Calculated properties

Within r²SCAN+U, Mn2GeO4 in Pnma is found to have an rms displacement of Mn along the a axis at 298 K of 0.092 Å, a √⟨u_b²⟩ of Mn at 298 K of 0.085 Å, a 298 K rms displacement ⟨u_c²⟩^(1/2) of manganese atoms of 0.081 Å, an rms displacement of Ge along the a axis at 298 K of 0.076 Å, a √⟨u_b²⟩ of Ge at 298 K of 0.076 Å and a 298 K rms displacement ⟨u_c²⟩^(1/2) of germanium atoms of 0.060 Å.
Within r²SCAN+rVV10, PdCuF₄ in P2₁/c, #14 is found to have an rms displacement of Cu along the a axis at 298 K of 0.088 Å, a √⟨u_b²⟩ of Cu at 298 K of 0.108 Å, a 298 K rms displacement ⟨u_c²⟩^(1/2) of copper atoms of 0.136 Å, an rms displacement of Pd along the a axis at 298 K of 0.085 Å, a √⟨u_b²⟩ of Pd at 298 K of 0.100 Å and a 298 K rms displacement ⟨u_c²⟩^(1/2) of palladium atoms of 0.109 Å.
SrCaTi2N4 in P4mm was studied in r²SCAN, where its 298 K rms displacement ⟨u_c²⟩^(1/2) of nitrogen atoms equals 0.093 Å and its rms displacement of N perpendicular to c at 298 K equals 0.087 Å.
Within r²SCAN, GaScCu₂O₄ in P-3m1, #164 is found to have a 298 K rms displacement ⟨u_c²⟩^(1/2) of copper atoms of 0.062 Å, an rms displacement of Cu perpendicular to c at 298 K of 0.128 Å, a 298 K rms displacement ⟨u_c²⟩^(1/2) of scandium atoms of 0.100 Å, an rms displacement of Sc perpendicular to c at 298 K of 0.060 Å, a 298 K rms displacement ⟨u_c²⟩^(1/2) of gallium atoms of 0.075 Å and an rms displacement of Ga perpendicular to c at 298 K of 0.066 Å.
orpiment (As₂S₃) was studied in r²SCAN+rVV10, where its rms displacement of As along the a axis at 298 K equals 0.131 Å, its √⟨u_b²⟩ of As at 298 K equals 0.139 Å, its 298 K rms displacement ⟨u_c²⟩^(1/2) of arsenic atoms equals 0.105 Å, its rms displacement of S along the a axis at 298 K equals 0.148 Å, its √⟨u_b²⟩ of S at 298 K equals 0.139 Å and its 298 K rms displacement ⟨u_c²⟩^(1/2) of sulfur atoms equals 0.118 Å.
Ba₇FeB₆O₁₈ in R-3, #148 was studied in r²SCAN+U, where its 298 K rms displacement ⟨u_c²⟩^(1/2) of oxygen atoms equals 0.105 Å and its rms displacement of O perpendicular to c at 298 K equals 0.113 Å.